Within r²SCANh, CsBa₂Pd₂Si₁₅ (cesium barium palladium silicide) (F4̄3m, cubic) is found to have a cell volume of 3418 Å³ and a number of atoms in the cell of 160.

Al5Si (Cmmm) was studied in SG4, where its cell volume equals 188.4 Å³ and its number of atoms in the cell equals 12.

rock-salt VC (Fm-3m) was studied in r2SCAN, where its cell volume (8 atoms) equals 71.20 Å³ and its volume per atom equals 8.900 Å³.

Zr₃TiPb₂O₄ (zirconium titanium lead oxide) (Amm2, orthorhombic) was studied in r2SCAN, where its cell volume equals 324.2 Å³ and its number of formula units Z equals 2.